DFT results

| Compound | Symmetry | Functional | Result |
|---|---|---|---|
| NiAgZn2 | P4/mmm | DFT (r2SCAN) | ε2 at 0.5 eV excluding the intraband (Drude) term 21; ε2 at 0.75 eV excluding the intraband (Drude) term 13; ε2 at 1 eV excluding the intraband (Drude) term 11; ε2 at 1.25 eV excluding the intraband (Drude) term 9.7; ε2 at 1.5 eV excluding the intraband (Drude) term 9.6; ε2 at 2 eV excluding the intraband (Drude) term 7.9 |
| CoPtBe2 | Fm-3m | DFT (r2SCAN) | ε2 at 3 eV excluding the intraband (Drude) term 15; ε2 at 5 eV excluding the intraband (Drude) term 5.8 |
| TaV2Co5 | I4/mmm | DFT (r2SCAN) | ε2 at 3 eV excluding the intraband (Drude) term 26; ε2 at 5 eV excluding the intraband (Drude) term 11 |
| LaNiCu11 | C2/m | DFT (r2SCAN) | ε2 at 0.5 eV excluding the intraband (Drude) term 113; ε2 at 0.75 eV excluding the intraband (Drude) term 70; ε2 at 1 eV excluding the intraband (Drude) term 45; ε2 at 1.25 eV excluding the intraband (Drude) term 36; ε2 at 1.5 eV excluding the intraband (Drude) term 28; ε2 at 2 eV excluding the intraband (Drude) term 17 |
| TiNbCo2 | P4/mmm | DFT (r2SCAN) | ε2 at 0.5 eV excluding the intraband (Drude) term 34; ε2 at 0.75 eV excluding the intraband (Drude) term 31; ε2 at 1 eV excluding the intraband (Drude) term 26; ε2 at 1.25 eV excluding the intraband (Drude) term 22; ε2 at 1.5 eV excluding the intraband (Drude) term 23; ε2 at 2 eV excluding the intraband (Drude) term 22 |
| BaBiAs | C2/m | r²SCAN+rVV10 | ε2 at 3 eV excluding the intraband (Drude) term 11; ε2 at 5 eV excluding the intraband (Drude) term 7.4 |
| Sc3ZrC2Te2 | P3m1 | DFT (r2SCAN) | ε2 at 3 eV excluding the intraband (Drude) term 9.4; ε2 at 5 eV excluding the intraband (Drude) term 9.1 |
| MoPd3 | I4/mmm | DFT (r2SCAN) | ε2 at 0.5 eV excluding the intraband (Drude) term 51; ε2 at 0.75 eV excluding the intraband (Drude) term 43; ε2 at 1 eV excluding the intraband (Drude) term 38; ε2 at 1.25 eV excluding the intraband (Drude) term 42; ε2 at 1.5 eV excluding the intraband (Drude) term 41; ε2 at 2 eV excluding the intraband (Drude) term 39 |
| YPt2Si | Pnma | DFT (r2SCAN) | ε2 at 3 eV excluding the intraband (Drude) term 13; ε2 at 5 eV excluding the intraband (Drude) term 8.6 |
| Nb2PtSn | P4/mmm | DFT (r2SCAN) | ε2 at 0.5 eV excluding the intraband (Drude) term 89; ε2 at 0.75 eV excluding the intraband (Drude) term 60; ε2 at 1 eV excluding the intraband (Drude) term 35; ε2 at 1.25 eV excluding the intraband (Drude) term 33; ε2 at 1.5 eV excluding the intraband (Drude) term 26; ε2 at 2 eV excluding the intraband (Drude) term 19 |
| HfBi4 | P4/mcc | r²SCAN+rVV10 | ε2 at 3 eV excluding the intraband (Drude) term 19; ε2 at 5 eV excluding the intraband (Drude) term 7.6 |
| W3Al | Pm-3n | DFT (r2SCAN) | ε2 at 0.5 eV excluding the intraband (Drude) term 28; ε2 at 0.75 eV excluding the intraband (Drude) term 41; ε2 at 1 eV excluding the intraband (Drude) term 30; ε2 at 1.25 eV excluding the intraband (Drude) term 24; ε2 at 1.5 eV excluding the intraband (Drude) term 39; ε2 at 2 eV excluding the intraband (Drude) term 27 |
| Nb12Al3Sb | Pmmm | DFT (r2SCAN) | ε2 at 3 eV excluding the intraband (Drude) term 22; ε2 at 5 eV excluding the intraband (Drude) term 11 |
| Pd2Pt9Sb | P4/mmm | DFT (r2SCAN) | ε2 at 3 eV excluding the intraband (Drude) term 13; ε2 at 5 eV excluding the intraband (Drude) term 5.6 |
| Ir3Ge2 | Cmcm | DFT (r2SCAN) | ε2 at 3 eV excluding the intraband (Drude) term 18; ε2 at 5 eV excluding the intraband (Drude) term 11 |
| ScGa | Cmmm | DFT (r2SCAN) | ε2 at 3 eV excluding the intraband (Drude) term 15; ε2 at 5 eV excluding the intraband (Drude) term 11 |